Computed values

tetragonal Sr$_4$CaFe$_2$O$_6$S$_2$ (P-4m2, #115)
functional: r²SCAN
net magnetization: 0.0 μB/atom

orthorhombic Li$_4$Sm$_3$Ge$_4$ (Immm, #71)
functional: r²SCAN
(ρλ)_max (worst transport axis): 55.8 ×10⁻¹⁶ Ω m²